L10 CoFe in P4/mmm, #123 | PBEsol+DMFT | Sommerfeld coefficient γ: 32.32 mJ/(mol K²)
MoCo$_{4}$ in I4/m, #87 | PBEsol+DMFT | Sommerfeld coefficient γ: 51.45 mJ/(mol K²)
Zr$_{3}$Fe$_{20}$B$_{6}$ in Fm$\bar{3}$m, #225 | DFT-r2SCAN | formation energy relative to the convex hull: 137 meV/atom | crystal binding energy relative to isolated atoms: 5.28 eV atom⁻¹ | density of states at the Fermi level: 0.56 per eV per atom | band value of the electronic specific heat coefficient: 38.0 mJ/(mol K²) | calculated density: 7.46 g/cc
ordered Sc$_{0.5}$Ga$_{0.5}$N in Pna2$_{1}$, #33 | r²SCAN, harmonic | S$_{vib}$(298 K, r2SCAN): 34.0 J/(mol K) | largest vibrational wavenumber at the Brillouin-zone centre (r2SCAN, LO shift omitted): 676 cm-1 | r2SCAN imaginary soft-mode frequency (most negative value, 0 if none): 0 cm-1 | min ω$_{opt}$(Γ) (r2SCAN, < 0 if imaginary): 131 cm-1 | centre of gravity of the r²SCAN vibrational density of states: 392 cm-1 | zero-point energy E$_{ZP}$ from r2SCAN phonons: 72.9 meV/atom